Formula	Space group	Functional	Sommerfeld coefficient γ (r2SCAN, SOC-corrected where applicable) [mJ/(mol K²)]	Anisotropic Migdal–Eliashberg critical temperature Tc (r²SCAN, SOC-corrected where applicable) [K]	Electron-phonon coupling constant λ	Isotropic Migdal–Eliashberg critical temperature [K]	λep⟨(ħω)²⟩ in r²SCAN, including any correction for spin–orbit coupling [meV²]	Logarithmic average phonon frequency ω_log in r2SCAN, including any spin-orbit correction [meV]	experimental value
tantalum mononitride	#189	Eliashberg theory (on r2SCAN's linear response, with PBEsol's spin-orbit correction)	0.44	0.0	0.12	0.0	233	29.8	superconducting temperature = 1.8 K (ε, hexagonal)